C8H10Mn3N8O10 (P21/c) / HSE / calculated minimum vertical gap between the valence and conduction bands 2.95 eV
Ca2Au8Zn3Ga (C222) / r²SCAN / 3d-projected local density of states at the Fermi level per eV per calcium atom 0.37 / 5d-projected local density of states at the Fermi level per eV per gold atom 0.067 / 3d-projected local density of states at the Fermi level per eV per zinc atom 0.007 / 4s-projected local density of states at the Fermi level per eV per gallium atom 0.12 / 4p-projected local density of states at the Fermi level per eV per gallium atom 0.47
Tutton salt Tl2Mg(SeO4)2·6H2O / r²SCAN / electron effective mass m_n* (density of states) 1.3 m_e / electron effective density of states (Nc) at 300 K 3.5e+19 per cm³ / energy of the next conduction band above the lowest one 0.00 eV / valence-band hole effective mass 4.6 m_e / m*_DOS,h 6.1 m_e / effective density of states in the valence band at 300 K 3.7e+20 per cm³
CdPdAs (I4/mmm) / r²SCAN / α²F-weighted log-average phonon energy from r2SCAN 11.5 meV / electron–phonon coupling constant times mean square phonon energy in r2SCAN 71 meV²
Ge2Sn3C3 (Pm), +0.75% uniaxial strain along [100] / r²SCAN / maximum distance from C to its first-shell neighbors 2.252 Å / average lateral strain -0.214 %
AuAgBaSiTe4 (C2) / r2SCAN+rVV10 / mean net atomic charge of Ag from Bader analysis 0.16 e / mean net atomic charge of Ba from Bader analysis 1.45 e / mean net atomic charge of Au from Bader analysis -0.26 e / mean net atomic charge of Si from Bader analysis 0.88 e / mean net atomic charge of Te from Bader analysis -0.56 e
Mg2NiSe4 (Imma) / PET-OMAD-S (machine-learned potential) / lowest zone-center optical phonon frequency (negative if imaginary) 49.08 cm-1
VCr2Ir5 (Immm) / r²SCAN (remark: metallic, and in good metals electrons carry most of the heat) / B/G 1.53 / v_l 5.67 km/s / shear-wave speed c_s 3.35 km/s / average speed of sound 3.71 km/s / Debye temp. 462 K / minimum lattice contribution to the thermal conductivity 1.2 W m⁻¹ K⁻¹
ZrK7P4 (Pmn21) / r2SCAN+rVV10 / Zr-site V_zz 1.50 ×10²¹ V/m² / η_Q(Zr) 0.72 / size of the Zr NMR quadrupolar coupling C_Q 6.37 MHz / highest ν_NQR(Zr) 1.76 MHz
GdNaSiS4 (P21) / r²SCAN / size of the Gd NMR quadrupolar coupling C_Q 241 MHz / highest ν_NQR(Gd) 130 MHz / Si-site V_zz -1.12 ×10²¹ V/m² / η_Q(Si) 0.52
PdWTe3Se (P3m1) / GGA-PBEsol / bulk modulus B 38 GPa
WPtAg (P4/nmm) / HISS / volume 15.9 Å^3/atom
P63mc CdSe(10-10) on R-3m Bi2Se3(0001) / r2SCAN+rVV10 / work of separation 0.309 J/m² / closest atomic contact across the interface 2.99 Å / interfacial dipole energy 0.468 eV
Sm2(CN2)3 (C2/m), at 600 K / r²SCAN / median heat-carrier speed in the most thermally conductive direction 2.8 km/s / median heat-carrier lifetime in the most thermally conductive direction 4.3 ps
Pd6TaSc (P4/mmm) / r²SCAN / small-sphere absorption in water over the 400–700 nm range 7.8 μm²/μm³ / small-sphere absorption in water over the 700–1350 nm range 1.7 μm²/μm³
Na2AlSi3O8(OH) (P-1) / r²SCAN (remark: without LO-TO splitting) / highest Γ-point phonon frequency 2356 cm-1